Computed values

With rVV10, we obtain for NbS2Cl2 in C2/m a cell volume of 440.4 Å³ and a number of formula units Z of 4.
Calculations on Zr5O2S8 in No. 12 with r2SCAN+rVV10 yield a cell volume (30 atoms) of 627.9 Å³.
Calculations on PtHfS4 in No. 10 with r2SCAN+rVV10 yield a cell volume (Z = 1) of 123.6 Å³.
Calculations on MoTi2N3 in No. 164 with MACE-MPA-0 (machine-learned potential) yield a volume of the conventional unit cell of 58.75 Å³ and a number of formula units Z of 1.
With DFT (PBE), we obtain for ScAlO3 in R-3c a conventional cell volume (hexagonal axes) of 291.0 Å³, a number of formula units Z of 6 and a volume per atom of 9.700 Å³.
With r2SCAN meta-GGA, we obtain for HfZr4Zn5 in P4/mmm a unit cell volume of 182.1 Å³ and a number of formula units Z of 1.
Calculations on Ta2W3 in R-3m with r2SCAN meta-GGA yield a volume of the conventional unit cell (hexagonal axes, 15 atoms) of 249.3 Å³.
Calculations on AuSrAs in No. 187 with r2SCAN meta-GGA yield a unit cell volume of 223.8 Å³, a number of atoms in the cell of 9 and a volume per atom of 24.86 Å³.
Calculations on Mo3CrN2 in No. 12 with DFT-LDA yield a cell volume V (24 atoms) of 265.2 Å³.
Calculations on Sc6BiSb3Te2 in C2 with DFT (PBEsol) yield a unit cell volume of 594.7 Å³ and a number of atoms in the cell of 24.
With r2SCAN meta-GGA, we obtain for V4O9 in No. 62 a conventional cell volume of 600.6 Å³, a number of atoms in the cell of 52 and a volume per atom of 11.55 Å³.
With DFT-LDA, we obtain for CaZnSi in P-6m2 a unit cell volume of 60.50 Å³, a number of atoms in the cell of 3 and a volume per atom of 20.17 Å³.
Calculations on VTi in No. 11 with r2SCAN meta-GGA yield a cell volume (4 atoms) of 60.71 Å³.
With DFT (PBEsol), we obtain for Sn3C2Ge in P63mc a unit cell volume (12 atoms) of 234.5 Å³.
With MACE-MPA-0 (machine-learned potential), we obtain for TiLi2K2Se4 in No. 21 a volume of the conventional unit cell of 513.9 Å³ and a number of atoms in the cell of 18.
With DFT (PBEsol), we obtain for SnZnCl6 in No. 149 a volume of the unit cell of 177.2 Å³ and a number of atoms in the cell of 8.
Calculations on Ni3O4 in No. 227 with r2SCAN meta-GGA yield a unit cell volume of 533.7 Å³ and a number of formula units Z of 8.
Calculations on Sn2CSi in No. 115 with r2SCAN meta-GGA yield a volume of the conventional unit cell of 85.32 Å³ and a number of atoms in the cell of 4.
Calculations on SnCaLi in No. 187 with DFT (PBEsol) yield a volume of the conventional unit cell (9 atoms) of 217.5 Å³.
With DFT (PBEsol), we obtain for Zn2BaO3 in No. 71 a cell volume (Z = 2) of 156.8 Å³ and a volume per atom of 13.07 Å³.
Calculations on lithium tantalate in No. 167 with CHGNet 0.3.0 (machine-learned potential) yield a volume of the conventional unit cell (hexagonal axes, 30 atoms) of 330.3 Å³.
With r2SCAN+rVV10, we obtain for Tl2PO3 in No. 61 a cell volume V (Z = 8) of 861.6 Å³ and a volume per atom of 17.95 Å³.
With PET-OMat-S (machine-learned potential), we obtain for gallium tantalate in No. 36 a cell volume (Z = 4) of 311.3 Å³.
Calculations on Ta3SbN4O4 in No. 8 with DFT (PBEsol) yield a volume of the conventional unit cell of 325.5 Å³, a number of formula units Z of 2 and a volume per atom of 13.56 Å³.
With DFT (PBE), we obtain for fluorite-type CoSi2 in Fm-3m a cell volume (Z = 4) of 153.9 Å³ and a volume per atom of 12.82 Å³.
Calculations on In3ZnBa2 in No. 8 with r2SCAN meta-GGA yield a unit cell volume (Z = 2) of 372.1 Å³.
Calculations on In2CuSb in Amm2 with DFT (PBEsol) yield a unit cell volume (8 atoms) of 200.1 Å³ and a volume per atom of 25.01 Å³.
Calculations on TaOBr2Cl in C2/m with r2SCAN+rVV10 yield a unit cell volume of 494.0 Å³ and a number of atoms in the cell of 20.
With optB88-vdW, we obtain for Pb2Au4Zr3 in No. 189 a cell volume V (Z = 1) of 189.1 Å³ and a volume per atom of 21.01 Å³.
With r2SCAN meta-GGA, we obtain for AgV3 in No. 223 (remark: doubtful) a cell volume of 114.2 Å³, a number of formula units Z of 2 and a volume per atom of 14.28 Å³.
With r2SCAN meta-GGA, we obtain for TaTlF6 in No. 148 a unit cell volume (hexagonal axes, Z = 3) of 390.2 Å³ and a volume per atom of 16.26 Å³.
With r2SCAN meta-GGA, we obtain for Pb2STe in No. 129 a cell volume V of 247.8 Å³ and a number of atoms in the cell of 8.